{"compound": "Ru(0001) on BeAl2O4(100) (olivine structure)", "method": "r2SCAN+rVV10 with HSE06 band edges", "n-type Schottky barrier [eV]": 5.11}
{"compound": "Si(111) contacted by Ti3SiC2", "method": "r2SCAN with HSE06 band edges", "remark": "this method failed a lab check: a barrier's change between two nitrides or other such compounds on Si or Ge", "n-type Schottky barrier [eV]": 0.487, "p-type Schottky barrier [eV]": 0.632}
{"compound": "Cmcm ZrSi(010) on Fm-3m ZrO2(111), fit 2", "method": "r2SCAN+rVV10 with HSE06 band edges", "remark": "this method failed a lab check: a barrier's change between two metals on one substrate", "n-type Schottky barrier [eV]": 1.20, "p-type Schottky barrier [eV]": 3.79}
{"compound": "Ti2AlN on SiGe(110)", "method": "r2SCAN with HSE06 band edges", "remark": "this method failed its lab check", "n-type Schottky barrier [eV]": 0.56, "p-type Schottky barrier [eV]": 0.48}
{"compound": "tetragonal MoO2(100)/cubic SiGe(110)", "method": "r2SCAN+rVV10 with HSE06 band edges", "remark": "this method failed a lab check: a barrier's change between two metals on one substrate", "n-type Schottky barrier [eV]": 0.42, "p-type Schottky barrier [eV]": 0.59}
{"compound": "TiPt8 on CdSe(000-1)", "method": "r2SCAN with HSE06 band edges", "remark": "this method failed its lab check", "n-type Schottky barrier [eV]": -0.05, "p-type Schottky barrier [eV]": 1.47}
{"compound": "PtGe on GaN(000-1)", "method": "r2SCAN with HSE06 band edges", "remark": "this method failed its lab check", "n-type Schottky barrier [eV]": 0.99, "p-type Schottky barrier [eV]": 2.16}
{"compound": "Ti on Ga2AsP(110)", "method": "r2SCAN with HSE06 band edges", "remark": "this method failed a lab check: a barrier's change between two contacts on one III–V crystal; this method failed a lab check: a barrier's change between two nitrides or other such compounds on Si or Ge", "n-type Schottky barrier [eV]": 0.885, "p-type Schottky barrier [eV]": 0.923}
{"compound": "Te_Si substitutional impurity at the TiN(001)∥Si(001) interface", "system": "1.35×10¹⁴ per cm²", "method": "DFT-HSE06", "remark": "a lone dopant may differ; an idealized interface; the same calculation in r2SCAN failed its lab check", "n-type Schottky barrier height [eV]": 0.71, "Schottky barrier height to p-type material, φBp [eV]": 0.44}
{"compound": "hexagonal NbN(10-10)/cubic Li2S(111)", "method": "r2SCAN+rVV10 with HSE06 band edges", "remark": "this method failed a lab check: a barrier's change between two metals on one substrate", "n-type Schottky barrier [eV]": 3.84, "p-type Schottky barrier [eV]": 0.486}
{"compound": "CdTe(001) contacted by ZrN", "method": "r2SCAN with HSE06 band edges", "remark": "this method failed a lab check: a barrier's change between two contacts on one III–V crystal; this method failed a lab check: a barrier's change between two nitrides or other such compounds on Si or Ge", "n-type Schottky barrier [eV]": 0.86, "p-type Schottky barrier [eV]": 0.38}
{"compound": "hexagonal NbSe2(0001)/tetragonal Ba4Sb2O(101)", "method": "r2SCAN+rVV10 with HSE06 band edges", "remark": "this method failed a lab check: a barrier's change between two metals on one substrate", "n-type Schottky barrier [eV]": 1.11, "p-type Schottky barrier [eV]": -0.150}
{"compound": "ZnS(001) contacted by Mo", "method": "r2SCAN with HSE06 band edges", "remark": "this method failed a lab check: a barrier's change between two contacts on one III–V crystal; this method failed a lab check: a barrier's change between two nitrides or other such compounds on Si or Ge", "n-type Schottky barrier [eV]": 1.14, "p-type Schottky barrier [eV]": 2.22}
{"compound": "L21 Co2FeAl(110)/cubic ZnS(110)", "method": "r2SCAN+rVV10 with HSE06 band edges", "remark": "this method failed a lab check: a barrier's change between two metals on one substrate", "n-type Schottky barrier [eV]": 1.39, "p-type Schottky barrier [eV]": 2.01}
{"compound": "c-BN(110) contacted by Hf2Au", "method": "r2SCAN with HSE06 band edges", "remark": "this method failed its lab check", "n-type Schottky barrier [eV]": 3.13, "p-type Schottky barrier [eV]": 2.65}
{"compound": "Ru(0001) on top of β-NaFeO2-structured MgSiN2(010)", "method": "r2SCAN+rVV10 with HSE06 band edges", "n-type Schottky barrier [eV]": 3.02}
{"compound": "GaP(100) contacted by MoN", "method": "r2SCAN with HSE06 band edges", "remark": "this method failed a lab check: a barrier's change between two contacts on one III–V crystal; this method failed a lab check: a barrier's change between two nitrides or other such compounds on Si or Ge", "n-type Schottky barrier [eV]": 1.02, "p-type Schottky barrier [eV]": 1.21}
{"compound": "Ta5Si3 on Si(001), with segregated H", "method": "r2SCAN with HSE06 band edges", "remark": "this method failed its lab check", "n-type Schottky barrier [eV]": 0.48, "p-type Schottky barrier [eV]": 0.64}
{"compound": "Sn(100) on PbF2(110) (fluorite structure)", "method": "r2SCAN+rVV10 with HSE06 band edges", "n-type Schottky barrier [eV]": 2.22}
{"compound": "F-terminated diamond(110) contacted by Ni2Si", "method": "r2SCAN with HSE06 band edges", "remark": "this method failed its lab check", "n-type Schottky barrier [eV]": 1.01, "p-type Schottky barrier [eV]": 4.29}
{"compound": "Ir(111) on top of thortveitite-structured Y2Si2O7(110)", "method": "r2SCAN+rVV10 with HSE06 band edges", "n-type Schottky barrier [eV]": 3.03}
{"compound": "Mo(110) on top of rutile-structured MgF2(101)", "method": "r2SCAN+rVV10 with HSE06 band edges", "n-type Schottky barrier [eV]": 3.06}
{"compound": "InAs(110) contacted by Hf", "method": "r2SCAN with HSE06 band edges", "remark": "this method failed a lab check: a barrier's change between two contacts on one III–V crystal; this method failed a lab check: a barrier's change between two nitrides or other such compounds on Si or Ge", "n-type Schottky barrier [eV]": -0.42, "p-type Schottky barrier [eV]": 0.67}
{"compound": "tetragonal VNi3(101)/wurtz-stannite Cu2HgSiSe4(110)", "method": "r2SCAN+rVV10 with HSE06 band edges", "remark": "this method failed a lab check: a barrier's change between two metals on one substrate", "n-type Schottky barrier [eV]": 0.13, "p-type Schottky barrier [eV]": 0.91}
{"compound": "P63/mmc Lu(0001) on P63/mmc MoS2(0001), fit 2", "method": "r2SCAN+rVV10 with HSE06 band edges", "remark": "this method failed a lab check: a barrier's change between two metals on one substrate", "n-type Schottky barrier [eV]": 0.578, "p-type Schottky barrier [eV]": 0.868}
{"compound": "Ge–a-SiO2 interface", "method": "r2SCAN with hybrid band edges", "remark": "a learned potential made the glass; this method failed its lab check", "electron tunneling barrier [eV]": 4.384, "hole tunneling barrier [eV]": 4.828}
{"compound": "α-W(110)/monoclinic LaNbO4(010)", "method": "r2SCAN+rVV10 with HSE06 band edges", "remark": "this method failed a lab check: a barrier's change between two metals on one substrate", "n-type Schottky barrier [eV]": 0.678, "p-type Schottky barrier [eV]": 4.58}
{"compound": "CdS(000-1) contacted by TiGe2", "method": "r2SCAN with HSE06 band edges", "remark": "this method failed a lab check: a barrier's change between two contacts on one III–V crystal; this method failed a lab check: a barrier's change between two nitrides or other such compounds on Si or Ge", "n-type Schottky barrier [eV]": 0.08, "p-type Schottky barrier [eV]": 2.08}
{"compound": "InGaAs2(001) contacted by TaIr", "method": "r2SCAN with HSE06 band edges", "remark": "this method failed its lab check", "n-type Schottky barrier [eV]": -0.11, "p-type Schottky barrier [eV]": 0.63}
{"compound": "face-centered cubic Ag(100)/orthorhombic KAuO2(010)", "method": "r2SCAN+rVV10 with HSE06 band edges", "remark": "this method failed a lab check: a barrier's change between two metals on one substrate", "n-type Schottky barrier [eV]": 1.57, "p-type Schottky barrier [eV]": 1.33}
{"compound": "Cu(111) on top of HfO2(110) (polar orthorhombic hafnia type)", "method": "r2SCAN+rVV10 with HSE06 band edges", "n-type Schottky barrier [eV]": 2.81}
{"compound": "Cmce Ga(100) on P63mc MgTe(10-10)", "method": "r2SCAN+rVV10 with HSE06 band edges", "remark": "this method failed a lab check: a barrier's change between two metals on one substrate", "n-type Schottky barrier [eV]": 1.49, "p-type Schottky barrier [eV]": 1.63}